Ni3InGa2 (space group P6/mmm), compare: mixture; LDA against the same mixture; E(compound) − E(competing-phase mixture) in DFT-LDA: 5 meV/atom
orthorhombic Ga10MgLiO16 (space group #20), compare: mixture; LDA against the same mixture relaxed again; E(compound) − E(competing-phase mixture) in DFT-LDA: 31 meV/atom